First-principles data

- KScHf2O6 (Amm2): DFT (r2SCAN) cell volume V (20 atoms) 272.5 Å³